Simulation summary

* tetragonal Rb2Ti2Nb5O10 (I4/mmm, No. 139): r2SCAN net magnetic moment 0.00 μB/formula unit
* tetragonal Sc4Se5 (I4/mmm, No. 139): r²SCAN+rVV10 net magnetic moment 0.00 μB/formula unit
* monoclinic La6GeTe7 (P2_1, No. 4): r²SCAN+rVV10 net magnetic moment 0.00 μB/formula unit
* ScCoPtAl (F-43m): r2SCAN net magnetic moment 0.00 μB/formula unit
* hexagonal FePdS2 (P-6m2, No. 187): r2SCAN (remark: another spin order may be lower) net magnetic moment 2.52 μB/formula unit
* orthorhombic Na2BeCl4 (Pnma, No. 62): r²SCAN0 net magnetic moment 0.00 μB/formula unit
* tetragonal Cr2Pt9In (P4/mmm, No. 123): r2SCAN net magnetic moment 0.00 μB/formula unit
* KLi6TaO6 (R-3m): HSE06 net magnetic moment 0.00 μB/formula unit